At the HSE06+BSE level, H6 Rb3 Rh1 [Fm-3m, #225] (-1.6% uniaxial strain along [110]) shows a refractive index at 589 nm with excitons of 2.001.
At the HSE06+BSE level, ordered Ga0.2Al0.8N [I4/m, #87] (at 16 GPa) shows a refractive index at 589 nm with excitons of 2.292.